compound; space group; case; functional; remark; result
CaGeN3NaSr; C2/m; -; Meep, on r2SCAN with the gap of HSE06; -; "wire-grid PER at 193 nm 60.8 dB; wire-grid transmission for the passed polarisation at 193 nm 28 %"
O18V13Zn; P1; gap: HSE06, wavelength: 193, period: 100, width: 30, height: 150; an index that was given by hand; with an index that was given by hand; "wire-grid PER at 193 nm 17.7 dB; wire-grid transmission for the passed polarisation at 193 nm 40 %; film refractive index at 193 nm 2.22; optical constant k of the film at 193 nm 0.59"
Ga7GeSr2; P-4m2; -; Meep, on r2SCAN; -; "wire-grid PER at 193 nm 7.8 dB; wire-grid transmission for the passed polarisation at 193 nm 27 %"
barium chromate(V); R-3m; -; Meep, on r2SCAN with the gap of HSE06; -; "wire-grid PER at 193 nm 10.4 dB; wire-grid transmission for the passed polarisation at 193 nm 54 %"
MgNi4O9; P2/c; -; Meep, on r2SCAN+U with the gap of HSE06; -; "wire-grid PER at 193 nm 7.3 dB; wire-grid transmission for the passed polarisation at 193 nm 31 %"